Calculations on CaGeTe2 (Pm) with r2SCAN+rVV10 yield a Pugh's ductility index (B/G) of 1.82, a P-wave velocity V_P of 3.50 km/s, a shear wave velocity of 1.97 km/s, a Debye sound velocity v_D of 2.19 km/s, a θ_D of 209 K and a minimum lattice thermal conductivity of 0.42 W/m·K.

With DFT (PBEsol), we obtain for MnNiZn6 (I4/mmm, no. 139) (under 12 GPa pressure) a magnetic moment of 0.00 μB per atom.

Calculations on ordered Cd0.2Mg0.8S0.8Se0.2 (I-4m2, no. 119) ((110)-plane biaxial strain: -4.5%) with DFT (r2SCAN) (remark: without LO-TO splitting) yield a maximum zone-center phonon frequency (no LO-TO splitting) of 400 cm-1.

Calculations on Gd2Ni2O5 (P4/mmm, no. 123) with hybrid DFT (HSE06) yield a calculated band gap E_g of 1.98 eV.

With DFT (r2SCAN), we obtain for Sc2W4Ge3C3 (C2/c, no. 15) an electric field gradient V_zz at Sc of -1.56 ×10²¹ V/m², an EFG asymmetry parameter η at the Sc site of 0.58, a Sc quadrupolar coupling magnitude of 8.28 MHz and a Sc NQR frequency ν_NQR (highest line) of 1.71 MHz.

With DFT (r2SCAN), we obtain for Pd7SnSi2 (I4/mmm, no. 139) a K_0 of 172 GPa.

With DFT (r2SCAN), we obtain for Pd4Ag3 (Immm, no. 71) a magnetic moment of 0.00 μB per atom.

With r2SCAN shifted to the HSE06 gap+SOC, we obtain for CsK2At3 (P-3m1, no. 164) a n_o(589 nm) of 1.91 and a refractive index for 589 nm light polarised parallel to the c-axis of 1.92.

With PET-OMat-S (machine-learned potential), we obtain for CrAs2 (C2/m, no. 12) (uniaxial [001] strain of +4.5%) a ΔE vs. the undeformed cell of 18.85 meV/atom and a uniaxial stress (tension positive) of 8.391 GPa.

Calculations on Rb3K4O2I3 (Immm, no. 71) with r2SCAN+rVV10 shifted to the HSE06 gap yield a calculated absorption onset energy minus bandgap of 0.34 eV, an optical absorption edge at 10 μm⁻¹ (direct transitions only) of 4.83 eV, an α at 589 nm (direct transitions only) of 0.16 per μm and a η_max of an ideal 0.5 μm thick solar cell (direct transitions only) of 12.8 %.

With r2SCAN+rVV10, we obtain for CsSbBr4 (P21/c, no. 14) a calculated band gap E_g of 2.00 eV.

Calculations on GdMgAu (P-62m, no. 189) with DFT (r2SCAN) yield a shear modulus of 22.6 GPa, a Young's modulus E of 61.4 GPa, a Poisson's ratio σ of 0.36, a mass density of 9.08 g/cm3, a bulk modulus of 73.4 GPa and an A_U of 1.5.